{"compound": "Al₂GeCl₈", "space_group": "#12", "method": "r²SCAN+rVV10", "hole effective mass along a* [m0]": 2.2, "hole effective mass along the b axis [m0]": 7.8, "c-axis hole effective mass [m0]": 16}
{"compound": "SF4", "space_group": "Fdd2", "method": "rev-vdW-DF2", "ρ [g cm⁻³]": 2.24, "decomposition energy ΔEd (compound minus competing phases) [meV per atom]": 13}
{"compound": "tetragonal silver thiogallate", "system": "under uniaxial strain of +3% in the [100] direction, other dimensions fixed", "method": "SOGGA11", "calculated Eg [eV]": 1.36, "experimental value": "unstrained AgGaS2 (I-42d): band gap = 2.7 eV"}
{"compound": "monoclinic gallium(III) oxide", "system": "(In(Ga)–V(Ga)) defect complex", "method": "r2SCAN meta-GGA", "remark": "In_Ga–v_Ga(+1) can rearrange into a lower defect; In_Ga–v_Ga can rearrange into a lower defect; the host may rearrange around In_Ga–v_Ga(+1); v_Ga(+1) can rearrange into a lower defect; the host may rearrange around v_Ga(+1); v_Ga can rearrange into a lower defect", "pair binding energy (In(Ga) (q = 0) + V(Ga) (q = +1) → (In(Ga)–V(Ga)) (q = +1), isolated defects minus complex) [eV]": -0.51}
{"compound": "SrYAgSe₃", "space_group": "#11", "method": "r²SCAN+rVV10", "K/μ": 1.87, "P-wave velocity VP [km s⁻¹]": 3.92, "shear wave velocity [km s⁻¹]": 2.19, "mean sound speed [km s⁻¹]": 2.44, "ΘD [K]": 245, "minimum lattice thermal conductivity [W/mK]": 0.53}
{"compound": "Pt₃Pd₂In", "space_group": "#70", "system": "at 2.5 gigapascals", "method": "r2SCAN meta-GGA", "density of states N(E) averaged over approximately EF ± 0.4 eV [states/eV per atom]": 0.786}
{"compound": "Zn₂GeSiN₄", "space_group": "#4", "method": "r2SCAN meta-GGA", "phononic thermal conductivity κph parallel to the crystallographic a axis at 300 K from the BTE at the r2SCAN level [W/mK]": 44.00, "κ_lat,b (300 K, BTE, r2SCAN) [W/mK]": 53.29, "r2SCAN BTE lattice thermal conductivity along c at 300 K [W/mK]": 46.17, "phonon MFP at 50% of cumulative κL at 300 K from the Boltzmann transport equation with r2SCAN [nm]": 533.8, "κL (avg., isotopically pure, 300 K, r2SCAN-BTE) [W/mK]": 50.43, "fractional four-phonon contribution to the inverse lifetime of heat-carrying phonons at 300 K from Boltzmann transport theory at the r2SCAN level [%]": 3.3}
{"compound": "K₆PuO₆", "space_group": "#148", "method": "r2SCAN meta-GGA", "shortest Pu–O bond length [Å]": 2.10, "shortest K–O bond length [Å]": 2.62}